Computed values

GdNiP (P6_3/mmc) by r2SCAN meta-GGA → lightness in the CIE L*a*b* color space 68, a* 2, CIELAB b* (+ yellow, − blue) 3, metric chroma C*ab 4
P42/mnm GeO2(110) on Fm-3m ZrO2(110) by r2SCAN+rVV10 with HSE06 band edges → barrier height for holes going from GeO2 to ZrO2 0.191 eV, barrier height for electrons going from ZrO2 to GeO2 -1.05 eV
PtTe (R-3m) by r2SCAN+rVV10 → energy cost of exfoliation per unit area (ΔE_exf) 41.0 meV/Å^2, energy of exfoliation 139 meV per atom, N(EF) of the monolayer 0.56 per eV per atom, Φ_monolayer 4.77 eV, layer thickness between outermost atomic planes 4.04 Å
FePt5 (Cmmm) by PBEsol+DMFT at 600 K with a fixed double counting → minimum of the magnetic-ion character at the VBM and at the CBM (DMFT, 0 if gapless or if the gap is set by a wide band) 0.00 %
Ca2NI (P63/mmc), holes by HSE06 + SOC → Seebeck coefficient (1e+18 cm⁻³ doping, 900 K) 722 μV K⁻¹, Seebeck coefficient (1e+19 cm⁻³ doping, 900 K) 525 μV K⁻¹, Seebeck coefficient (1e+20 cm⁻³ doping, 900 K) 337 μV K⁻¹, Seebeck coefficient (1e+21 cm⁻³ doping, 900 K) 196 μV K⁻¹
CsSbBr6 (C2/m) by r2SCAN+rVV10 → DOS-weighted average of E − E_VBM over occupied Br 4p states -1.41 eV
HfMg6O8 (Fm-3m) by r2SCAN meta-GGA → average electronic part of the relative permittivity 3.154, long-wavelength refractive index n∞ averaged over polarisation directions 1.776, birefringence Δn (ne − no) 0.000
Ba2O9SrTiZr2 (P-3m1), lattice fixed to that of Ba2SrZr2PbO9 by G0W0+BSE → exciton binding energy (lowest direct state) 0.833 eV, excitation energy of the lowest-lying bright excitonic state 3.721 eV, refractive index n at 589 nm with electron-hole interaction 2.251
quadruple perovskite CaCu3Fe4O12 (Im-3) by r2SCAN+U → average Ca Bader charge 1.62 e, average Cu Bader charge 1.29 e, average Fe Bader charge 1.95 e, average O Bader charge -1.11 e
CCaNi3Zn (P6/mmm) by r2SCAN meta-GGA → optical absorption per unit volume of a small spherical particle in water between 400 and 700 nm 18 μm²/μm³, optical absorption per unit volume of a small spherical particle in water between 700 and 1350 nm 6.6 μm²/μm³
TiAs2S6 (R3), +0.75% biaxial strain in the (0001) plane by PET-OMAD-S+D3(BJ) (machine-learned potential) → lowest zone-center optical phonon frequency (negative if imaginary) 71.94 cm-1
Al3PdPt (P3m1) by r2SCAN meta-GGA → modulus of elasticity in shear 80.0 GPa, tensile modulus 205 GPa, negative ratio of transverse to axial strain 0.28, volumetric mass density 7.98 g cm⁻³, bulk modulus under hydrostatic loading 154 GPa, A^U 0.10
ReSbO2F8 (P21/c) by HSE06 hybrid DFT → calculated bandgap energy 5.6 eV
CeNi2Si2 (I4/mmm) by r2SCAN meta-GGA → resistivity–mean free path product along the worst axis 17.1 ×10⁻¹⁶ Ω m², degree of spin polarization of the current -50 %
MoNiTi3V3 (R-3) by MACE-MPA-0 (machine-learned potential) → formation enthalpy -0.1 eV atom⁻¹
S6SeSn4Te (P3m1), point defect Se_Sn^0 (site 4 of 4), simulation box of 36 atoms by r2SCAN+rVV10 → density of states N(E) averaged over approximately EF ± 0.4 eV 0.155 states/eV per atom